We ran MACE-MPA-0 (machine-learned potential) on TaW<sub>2</sub>Cr (No. 44) and found that its G<sub>H</sub> is 116.7 GPa, its aggregate Young's modulus Y (VRH) is 309.4 GPa, its polycrystalline Poisson's ratio ν (Hill average) is 0.326, its polycrystalline longitudinal elastic wave velocity v<sub>l</sub> is 5.307 km s⁻¹, its polycrystalline transverse sound velocity is 2.696 km s⁻¹ and its elastic-constant Debye temperature T<sub>D</sub> is 360.5 K.
When CaBi<sub>6</sub>O<sub>4</sub>(AsO<sub>4</sub>)<sub>4</sub> (No. 2) is calculated with DFT (r2SCAN), the conduction-band effective mass at 9° from [10−1] is 0.84 m0, the electron mass in a direction 27° away from the perpendicular to the b–c plane is 1.2 m0 and the m<sub>e</sub>* at 14° from the (010) plane normal is 4.2 m0.
We ran DFT (r2SCAN) on Sc<sub>6</sub>C<sub>2</sub>O<sub>3</sub>N (No. 12) and found that its unscreened Drude plasma frequency ħω_p is 3.93 eV, its unscreened plasma energy (minimum over polarisation directions) is 3.78 eV, its energy of the lowest plasmon mode is 1.36 eV, its width of the transparency window above the plasmon is 0.39 eV, its fraction of incident sunlight absorbed by an opaque specimen is 62 % and its visible light transmittance of a 10 nm film is 64 %.
When a (011)-oriented Cs<sub>2</sub>TeSe<sub>2</sub> surface (No. 36) is calculated with r²SCAN+rVV10, the surface energy γ is 0.29 J/m2.
We ran r²SCAN+rVV10 on α-V2O5 (Pmmn) and found that its V-projected mean phonon frequency is 368 1/cm and its O-projected mean phonon frequency is 448 1/cm.
When Mg<sub>2</sub>ZnS<sub>3</sub> (No. 9) is calculated with DFT (r2SCAN), the conduction-band density-of-states effective mass is 0.26 m0, the effective DOS N<sub>c</sub> (T = 300 K) is 3.3e+18 cm^-3, the ΔE to next CB is 1.09 eV, the effective mass of holes is 1.3 m0, the hole density-of-states effective mass is 3.3 m0 and the hole effective density of states (Nv) at 300 K is 1.5e+20 cm^-3.
When MoCoSi (F-43m) is calculated with DFT (LDA), the net magnetization is 0.00 μB/atom.
When Sr<sub>7</sub>GeN<sub>6</sub> (No. 60) is calculated with DFT (r2SCAN), the EFG tensor eigenvalue V<sub>zz</sub> for Ge is -1.01 ×10²¹ V/m², the EFG asymmetry parameter η at the Ge site is 0.81, the absolute value of the nuclear quadrupole coupling constant of germanium is 4.77 MHz and the highest zero-field quadrupole resonance frequency of the Ge nuclei is 0.751 MHz.
We ran DFT (r2SCAN) on PbTiV<sub>2</sub>O<sub>8</sub> (No. 9) and found that its volume is 14.6 Å^3/atom.
When hexagonal Ti<sub>2</sub>GaC (0001) on top of trirutile MgSb<sub>2</sub>O<sub>6</sub> (101) is calculated with r²SCAN+rVV10 (remark: this method failed a lab check: work of separation), the work of separation (WoS) is 5.19 J/m2.
When Te-site N in HgGa<sub>4</sub>Sb<sub>4</sub>Te (No. 160) (growth conditions giving the lowest defect formation energy) is calculated with r²SCAN+rVV10 with HSE06 band edges, the defect formation energy at mid-gap is 2.57 eV.
We ran r²SCAN+rVV10 on MgIn<sub>4</sub>S<sub>7</sub> (No. 164) and found that its 5s-projected electron count per In site in the occupied bands is 0.9, its normalized first moment of the occupied In 5s projected density of states about the VBM is -5.71 eV, its 5p-projected electron count per In site in the occupied bands is 1.5, its 3p-projected electron count per S site in the occupied bands is 4.7 and its normalized first moment of the occupied S 3p projected density of states about the VBM is -2.05 eV.
We ran r²SCAN+U on ScGa2MoO6 (C2/c) and found that its Sc root mean square displacement (1D RMSD) at 298 K is 0.069 angstrom, its Ga root mean square displacement (1D RMSD) at 298 K is 0.066 angstrom, its Mo root mean square displacement (1D RMSD) at 298 K is 0.058 angstrom and its O root mean square displacement (1D RMSD) at 298 K is 0.077 angstrom.
We ran r²SCAN+rVV10 on AlReCl<sub>8</sub> (No. 63) and found that its Al–Cl nearest-neighbor distance is 2.09 angstrom and its Re–Cl nearest-neighbor distance is 2.22 angstrom.
We ran r²SCAN with HSE06 band edges on the Sb self-interstitial in PbSb2O6-type CaSb<sub>2</sub>O<sub>6</sub> (remark: further charges may be stable) and found that its E<sub>ZPL</sub> (electron capture, initial charge +2) is 2.49 eV, its relaxation energy E<sub>rel</sub> (electron capture, initial charge +2) is 0.67 eV, its avg. phonon energy (e⁻ capture at q = +2) is 74 meV, its lower limit of the Huang-Rhys parameter for electron capture at q = +2 is 9.0, its classical nonradiative multiphonon (NMP) barrier for electron capture in charge state +2 is 1.26 eV and its luminescence band maximum for radiative capture of an electron by the defect with charge +2 is 1.83 eV.
We ran r²SCAN+rVV10 on C9H5O5Re (P-1) and found that its 2p-projected electron count per O site in the occupied bands is 4.5 and its normalized first moment of the occupied O 2p projected density of states about the VBM is -4.99 eV.
We ran DFT (r2SCAN) on the 193Ir Mössbauer spectrum of Rh6IrPd (C2/m) and found that its Ir isomer shift relative to Ir metal is 0.80 mm/s.
When glassy Sn<sub>0.52</sub>Ga<sub>0.27</sub>In<sub>0.11</sub>Zn<sub>0.1</sub>O<sub>1.71</sub> is calculated with r²SCAN+rVV10 (remark: a learned potential made the glass), the Cahill-Pohl minimum thermal conductivity at 300 K is 0.99 W/(m K), the Cahill-Pohl lower limit to the thermal conductivity at high T is 1.1 W/(m K), the v<sub>L</sub> is 5.30 km s⁻¹ and the shear sound velocity is 2.74 km s⁻¹.
When glassy Se<sub>0.6</sub>Ge<sub>0.3</sub>Sb<sub>0.1</sub> is calculated with r²SCAN+rVV10 (remark: a learned potential made the glass; its conductivities tend to be high), the Cahill-Pohl minimum thermal conductivity at 300 K is 0.29 W/(m K), the Cahill-Pohl lower limit to the thermal conductivity at high T is 0.29 W/(m K), the v<sub>L</sub> is 2.42 km s⁻¹ and the shear sound velocity is 1.29 km s⁻¹.
When SrAcMgAsO6 (P4/nmm) is calculated with hybrid DFT (HSE06), the theoretical bandgap is 4.74 eV.
We ran RPBE on a (10-14)-oriented La<sub>2</sub>SbTe surface (No. 166) and found that its RPBE molecular adsorption energy of N<sub>2</sub> is -0.15 eV.
We ran HSE12 on CdGaSbS (R3m) and found that its theoretical direct band gap is 1.191 eV.
We ran r²SCAN+rVV10 on Li<sub>3</sub>NpPu<sub>2</sub>Te<sub>6</sub> (No. 12) and found that its hole effective mass along [010] is 0.45 m0, its m* of holes at 2° from the a-axis is 0.54 m0 and its hole effective mass at 2° from the c* axis is 2.4 m0.
When AgAuF<sub>4</sub> (No. 140) is calculated with DFT (r2SCAN), the r.m.s. amplitude of thermal vibration of Ag along the c-axis at T = 298 K is 0.127 angstrom, the root-mean-square displacement of silver perpendicular to the c axis at 298 K is 0.123 angstrom, the r.m.s. amplitude of thermal vibration of Au along the c-axis at T = 298 K is 0.110 angstrom, the root-mean-square displacement of gold perpendicular to the c axis at 298 K is 0.104 angstrom, the r.m.s. amplitude of thermal vibration of F along the c-axis at T = 298 K is 0.143 angstrom and the root-mean-square displacement of fluorine perpendicular to the c axis at 298 K is 0.147 angstrom.